r2SCAN+D4 run on SiI2ClF5 [P1] finished: cell volume V = 408.8 Å³, number of formula units Z = 2
SevenNet-0 (machine-learned potential) run on Al1 Au2 Mg1 Zn1 [P3m1, trigonal] finished: unit cell volume (Z = 1) = 93.96 Å³, volume per atom = 18.79 Å³
SevenNet-l3i5 (machine-learned potential) run on ZrNbO4 [P21/m] finished: cell volume V (12 atoms) = 137.1 Å³
SevenNet-l3i5 (machine-learned potential) run on Ag1 Co4 Cu3 [I4/mmm, tetragonal] finished: unit cell volume (Z = 2) = 196.8 Å³, volume per atom = 12.30 Å³
PBEsol run on Ag1 Cd1 Li2 [F-43m, cubic] finished: unit cell volume (16 atoms) = 269.9 Å³
r2SCAN+rVV10 run on Bi5 Ni1 Rh4 [P63/mmc, hexagonal] finished: cell volume V = 408.0 Å³, number of atoms in the cell = 20
GFN1-xTB (tight binding) run on As1 Ga2 P1 [Cm, monoclinic] finished: cell volume = 556.3 Å³, number of formula units Z = 6
r2SCAN run on ZnHfMoO6 [P21/c] finished: unit-cell volume = 410.4 Å³, number of formula units Z = 4
mBEEF run on Ti6PdIn [Pm-3] finished: cell volume V (8 atoms) = 133.8 Å³
PET-OMat-S (machine-learned potential) run on SnGeC3 [R3m] finished: cell volume (hexagonal axes) = 383.2 Å³, number of atoms in the cell = 30
HSEsol run on Au1 Na1 Te1 [P63/mmc, hexagonal] finished: volume of the unit cell = 155.4 Å³, number of formula units Z = 2
PBEsol run on Hf1 O6 Pb2 Ti1 [P4mm, tetragonal] finished: cell volume V = 132.8 Å³, number of formula units Z = 1
PET-MAD-S 1.6 (machine-learned potential) run on Au2SiP2 [Cmcm] finished: unit cell volume (20 atoms) = 394.1 Å³
PBEsol run on tetragonal perovskite BTO finished: volume of the unit cell = 63.28 Å³, number of atoms in the cell = 5, volume per atom = 12.66 Å³
SevenNet-l3i5 (machine-learned potential) run on Co4 Ga2 La1 Y2 [C2/m, monoclinic] finished: unit cell volume (Z = 2) = 329.7 Å³
r2SCAN run on C2 Te1 Y2 [C2/c, monoclinic] finished: unit-cell volume = 404.2 Å³, number of formula units Z = 4, volume per atom = 20.21 Å³
PBE run on Cl6 Cs2 Hf1 W1 [P-3m1, trigonal] finished: volume of the conventional unit cell = 290.9 Å³, number of formula units Z = 1, volume per atom = 29.09 Å³
HSE06 run on Ge1 Hf1 P4 Sn2 [Cm, monoclinic] finished: volume of the conventional unit cell (16 atoms) = 421.1 Å³, volume per atom = 26.32 Å³
r2SCAN+rVV10 run on Au3 Hf1 Te4 [P-43m, cubic] finished: volume of the conventional unit cell (Z = 1) = 233.4 Å³
r2SCAN run on H8 K2 Zn3 [P21/c, monoclinic] finished: unit-cell volume (Z = 4) = 789.9 Å³
SevenNet-l3i5 (machine-learned potential) run on C1 N1 Ta1 Zr1 [R3m, rhombohedral] finished: unit cell volume (hexagonal axes, 12 atoms) = 142.1 Å³
r2SCAN run on Ta2Mo2C3 [C2/m] finished: conventional cell volume = 166.9 Å³, number of atoms in the cell = 14
r2SCAN+rVV10 run on Li6Cd2ZnSi3Se12 [I-4] finished: unit-cell volume (48 atoms) = 1122 Å³
MACE-MPA-0 (machine-learned potential) run on Ba2 La1 O6 Sb1 [C2/m, monoclinic] finished: volume of the unit cell = 332.1 Å³, number of formula units Z = 2
r2SCAN+rVV10 run on Co1 Pd7 Sb8 Y8 [F-43m, cubic] finished: cell volume V = 2215 Å³, number of formula units Z = 4
r2SCAN+D3(BJ) run on Nb1 Pt1 S2 Se2 [Cm, monoclinic] finished: volume of the conventional unit cell = 246.7 Å³, number of formula units Z = 2
r2SCAN run on As1 I1 Sr2 [R-3m, rhombohedral] finished: volume of the unit cell (hexagonal axes, Z = 3) = 434.1 Å³
MS-B86bl run on Au1 Pt1 Ti6 [Pm-3, cubic] finished: cell volume = 129.5 Å³, number of atoms in the cell = 8, volume per atom = 16.19 Å³
r2SCAN+rVV10 run on C14H14BrNO [P-1, triclinic] finished: unit cell volume (Z = 2) = 594.6 Å³, volume per atom = 9.590 Å³
vdW-DF2 run on Au3 La4 Zn1 [Pmm2, orthorhombic] finished: unit cell volume (Z = 1) = 245.6 Å³, volume per atom = 30.70 Å³
HISS run on Hf5W [P4/mmm] finished: unit cell volume (6 atoms) = 130.1 Å³
PBEsol run on Al1 In1 O3 [C2/m, monoclinic] finished: unit cell volume (20 atoms) = 218.1 Å³